DFT results

Crystal  Functional  Remark  Result
a-Al₂O₃ covered by crystalline IrPt  r2SCAN  a learned potential made the glass; this method failed its lab check  Φm,eff 5.548 eV
HfV on amorphous ZrO2  r2SCAN  a learned potential made the glass; this method failed a lab check: effective work function on HfO₂  Φm,eff 3.73 eV
a-HfSiO₄ covered by Ni₃Pt  r2SCAN  a learned potential made the glass; this method failed a lab check: effective work function on HfO₂  Φm,eff 4.73 eV
a-HfO₂ covered by largely disordered CdPt, with 4.5 O/nm² at the interface  r2SCAN  a learned potential made the glass; this method failed its lab check  Φm,eff 5.506 eV
Sr3Sb on amorphous SiO2  r2SCAN  a learned potential made the glass  Φm,eff 2.783 eV; separated-electrode WF 2.546 eV
a-HfO₂ covered by crystalline Pd₃Ir, with 4.5 O/nm² at the interface  r2SCAN  a learned potential made the glass; this method failed its lab check  Φm,eff 5.902 eV
a-SiO₂ covered by Mn₃In  r2SCAN  a learned potential made the glass  Φm,eff 4.283 eV; separated-electrode WF 4.319 eV; unrelaxed work of separation 0.163 J m⁻²
a-Al₂O₃ covered by Ba₃Lu  r2SCAN  a learned potential made the glass; this method failed a lab check: effective work function on HfO₂  Φm,eff 3.271 eV
a-ZrO₂ covered by crystalline HfWN₂, with 2 O/nm² at the interface  r2SCAN  a learned potential made the glass; this method failed its lab check  Φm,eff 3.785 eV
a-HfSiO₄ covered by strontium  r2SCAN  a learned potential made the glass; this method failed a lab check: effective work function on HfO₂  Φm,eff 3.63 eV